{"formula": "BaIrZn3", "sg": "I4mm", "xc": "PET-OMAD-S (machine-learned potential)", "remark": "doubtful: it relaxed to a cell whose proportions differ from the given one's by over 8%", "cell volume V (10 atoms) [Å³]": 204.2, "volume per atom [Å³]": 20.42}
{"formula": "double perovskite Sr2AlTaO6", "sg": "Fm-3m", "xc": "r2SCAN+rVV10", "unit cell volume (40 atoms) [Å³]": 468.5, "volume per atom [Å³]": 11.71}
{"formula": "ThPb", "sg": "P4/mmm", "xc": "PBEsol+SOC", "unit-cell volume [Å³]": 57.54, "number of atoms in the cell": 2, "volume per atom [Å³]": 28.77}
{"formula": "MgCdHg2Te4", "sg": "P-42m", "xc": "DFT-PBEsol", "volume of the conventional unit cell [Å³]": 272.9, "number of formula units Z": 1}
{"formula": "SrFeIrP2", "sg": "I-4m2", "xc": "DFT-r2SCAN", "unit cell volume (Z = 2) [Å³]": 181.7}
{"formula": "ordered HgS0.25Se0.75", "sg": "Amm2", "xc": "PET-OMat-S (machine-learned potential)", "cell volume V (16 atoms) [Å³]": 477.4, "volume per atom [Å³]": 29.84}
{"formula": "Nb2WCN2", "sg": "Ima2", "xc": "DFT-PBE", "conventional cell volume (Z = 4) [Å³]": 260.0}
{"formula": "Sn2Ge4Se2TeS3", "sg": "Cm", "xc": "MACE-MPA-0 (machine-learned potential)", "cell volume [Å³]": 592.9, "number of formula units Z": 2, "volume per atom [Å³]": 24.70}
{"formula": "V14Cd3C7", "sg": "P-3m1", "xc": "DFT-PBEsol", "unit-cell volume (Z = 1) [Å³]": 281.0}
{"formula": "TaNbN2", "sg": "P-6m2", "xc": "DFT (LDA)", "unit cell volume (4 atoms) [Å³]": 41.84}
{"formula": "BeAg2SnSe4", "sg": "I-42m", "xc": "DFT-r2SCAN", "cell volume [Å³]": 391.5, "number of atoms in the cell": 16, "volume per atom [Å³]": 24.47}
{"formula": "GeSc4Te7", "sg": "P-3m1", "xc": "rev-vdW-DF2", "cell volume V [Å³]": 350.1, "number of formula units Z": 1}
{"formula": "ScRh", "sg": "R-3m", "xc": "rSCAN", "volume of the unit cell (hexagonal axes) [Å³]": 99.52, "number of atoms in the cell": 6}
{"formula": "CdMnSSe", "sg": "R3m", "xc": "DFT-PBEsol", "cell volume (hexagonal axes) [Å³]": 231.2, "number of formula units Z": 3, "volume per atom [Å³]": 19.27}
{"formula": "Cd6S5Se", "sg": "P-3m1", "xc": "DFT-PBEsol", "unit cell volume [Å³]": 241.0, "number of formula units Z": 1}
{"formula": "HfTi2N2", "sg": "Immm", "xc": "DFT-PBEsol", "unit cell volume [Å³]": 120.8, "number of atoms in the cell": 10}
{"formula": "NaOH·H2O", "sg": "Cc", "xc": "DFT-PBEsol", "volume of the conventional unit cell [Å³]": 225.1, "number of atoms in the cell": 24}
{"formula": "CaAg2Se2", "sg": "P-3m1", "xc": "DFT-r2SCAN", "unit-cell volume (Z = 1) [Å³]": 115.9}
{"formula": "MnCoRuSn", "sg": "Pmmm", "xc": "MACE-MPA-0 (machine-learned potential)", "cell volume [Å³]": 58.03, "number of formula units Z": 1}
{"formula": "W2S3Te", "sg": "Pmn21", "xc": "PET-OMAD-S+D3(BJ) (machine-learned potential)", "conventional cell volume [Å³]": 219.2, "number of formula units Z": 2, "volume per atom [Å³]": 18.27}
{"formula": "CaTa3ON5", "sg": "P31", "xc": "DFT-HSE06", "unit cell volume (Z = 3) [Å³]": 362.4}
{"formula": "Cd3S2Se", "sg": "Cc", "xc": "r2SCAN+rVV10", "volume of the conventional unit cell (Z = 4) [Å³]": 629.1, "volume per atom [Å³]": 26.21}
{"formula": "LaAuGa2", "sg": "R-3m", "xc": "AM05", "unit-cell volume (hexagonal axes) [Å³]": 257.1, "number of formula units Z": 3}
{"formula": "Na2MgHfTe4", "sg": "P2/m", "xc": "DFT (LDA)", "cell volume V (Z = 1) [Å³]": 217.0}
{"formula": "Ag2HgSiS3Te", "sg": "Cm", "xc": "r2SCAN+D3(BJ)-ATM", "volume of the conventional unit cell [Å³]": 382.0, "number of formula units Z": 2}
{"formula": "TiNi4Zn2Ge", "sg": "Immm", "xc": "DFT-PBEsol", "volume of the unit cell (32 atoms) [Å³]": 384.7}
{"formula": "WP2", "sg": "Pa-3", "xc": "MACE-MPA-0 (machine-learned potential)", "unit-cell volume [Å³]": 213.1, "number of formula units Z": 4}
{"formula": "K2CaPbBr6", "sg": "Fm-3m", "xc": "PET-OMAD-S (machine-learned potential)", "volume of the unit cell (Z = 4) [Å³]": 1515, "volume per atom [Å³]": 37.88}
{"formula": "AgSbO3", "sg": "Pn-3", "xc": "DFT-r2SCAN", "volume of the conventional unit cell (60 atoms) [Å³]": 834.0, "volume per atom [Å³]": 13.90}
{"formula": "SrAuF", "sg": "P4/nmm", "xc": "HSEsol", "conventional cell volume [Å³]": 120.8, "number of atoms in the cell": 6}
{"formula": "Na2CN2", "sg": "C2/m", "xc": "PET-OMat-S (machine-learned potential)", "cell volume V [Å³]": 134.2, "number of formula units Z": 2, "volume per atom [Å³]": 13.42}
{"formula": "LuPa3N4", "sg": "Cmmm", "xc": "DFT-r2SCAN", "unit cell volume [Å³]": 233.6, "number of formula units Z": 2}